Computed values

- C20H40CoN4O12 [P-1]: r2SCAN+rVV10 volume 8.6 Å3/atom
- Cs4Y3USe8 [R-3m]: r2SCAN+rVV10 volume 32.5 Å3/atom
- Sc2ZnIn [P4/mmm]: DFT-r2SCAN volume 20.5 Å3/atom
- Ho3TlN [Pm-3m]: DFT-r2SCAN volume 21.5 Å3/atom